Calculated properties

compound & symmetry & functional & result \\
\hline
monoclinic Gd$_{3}$AmS$_{6}$ & P2$_{1}$/m & r2SCAN meta-GGA & energy above hull 26 meV/atom; cohesive energy 5.45 eV/atom; density 6.23 g/cm³; formation energy with spin-orbit coupling -2.256 eV/atom \\
triclinic C$_{7}$H$_{11}$ClCuN$_{2}$O & P-1 & r2SCAN+rVV10 & energy above hull 212 meV/atom; cohesive energy 4.45 eV/atom; density 1.86 g/cm³ \\
monoclinic LuAm$_{2}$TaO$_{6}$ & P2$_{1}$/c & r2SCAN meta-GGA & energy above hull 0.0 meV/atom; cohesive energy 6.71 eV/atom; density 11.37 g/cm³; formation energy with spin-orbit coupling -3.290 eV/atom \\
monoclinic AuSnSbTe$_{3}$ & P2$_{1}$/m & r2SCAN+rVV10 & energy above hull 84 meV/atom; cohesive energy 3.02 eV/atom; density 7.61 g/cm³; formation energy with spin-orbit coupling -0.074 eV/atom \\
CaFeV(P2O7)2 & P1 & r2SCAN+U & energy above hull 74 meV/atom; density 2.99 g/cm³ \\
monoclinic ZnGeAsP & Cc & r2SCAN meta-GGA & energy above hull 3 meV/atom; cohesive energy 3.16 eV/atom; density 4.79 g/cm³ \\
rhombohedral MgCr$_{3}$(SO$_{4}$)$_{6}$ & R3 & r2SCAN+U & energy above hull 13 meV/atom; density 2.96 g/cm³ \\
orthorhombic RbCe$_{2}$CuS$_{4}$ & Cmcm & r2SCAN+rVV10 & energy above hull 0.0 meV/atom; cohesive energy 5.15 eV/atom; density 4.56 g/cm³ \\